First-principles data

Formula	Space group	System	Method	Result
TiHfYKO$_{6}$	F-43m, No. 216	at 2 GPa	PET-MAD-S 1.6 (machine-learned potential)	V/N 12.4 A^3/atom
GaNi$_{2}$Mg$_{3}$	Fd-3m, No. 227	-	r2SCAN	Re ε$_{r}$ at 633 nm wavelength -14; imaginary part of the relative permittivity at 633 nm 28
CuNiNb	Immm, No. 71	-	r2SCAN	density of states at the Fermi energy 0.70 per eV per atom
V$_{3}$GaCoSe$_{8}$	R3m, No. 160	-	r2SCAN and PBEsol+U	strongest infrared line wavenumber 253 1/cm; intensity of the strongest infrared line 380 km/mol; total infrared intensity 972 km/mol; frequency of the highest polar LO mode 338 1/cm
Fe4Ir	I4/m	(501) surface	r2SCAN	E$_{surf}$ 2.71 J/m^2
LiNi4Zn3	Pmmm	-	r2SCAN	net spin moment 0.00 Bohr magnetons per atom
GaCu$_{2}$BS$_{4}$	I-4, No. 82	at 300 K	r2SCAN	phonon thermal conductivity in the a direction inside one 100 nm grain 3.4 W/(m K); intragranular κ$_{lat}$ along the b axis (grain size 100 nm) 3.4 W/(m K); c-axis κ$_{ph}$ within one 100 nm crystallite 3.2 W/(m K)
FeCoLa$_{2}$O$_{6}$	R-3, No. 148	at 600 K	r2SCAN+U	phonon thermal conductivity in the a direction inside one 100 nm grain 1.7 W/(m K); intragranular κ$_{lat}$ along the b axis (grain size 100 nm) 1.7 W/(m K); c-axis κ$_{ph}$ within one 100 nm crystallite 1.8 W/(m K)